BEEF-vdW gives vacancy-ordered double perovskite cesium tellurium iodide a formation energy of -0.87 eV per atom.
r2SCAN+rVV10 predicts that Y5GaS9 (P-1) has a formation energy of -2.13 eV per atom.
DFT (r2SCAN) gives Cu2ZrSeS2 (Cm) a formation energy of -1.00 eV per atom.
r2SCAN+U predicts that RbGdFeO3 (P21/m) has a formation energy of -2.32 eV per atom.
r2SCAN+rVV10 predicts that Ba2BiI (R-3m) has a formation energy of -1.58 eV per atom.
r2SCAN+rVV10 gives In3Te2 (R-3m) a formation energy of -0.34 eV per atom.
HSEsol predicts that barium manganite (P63mc) has a formation energy of -2.43 eV per atom.
hybrid DFT (HSE06) gives TaNi3Si2 (C2/m) a formation energy of -0.54 eV per atom.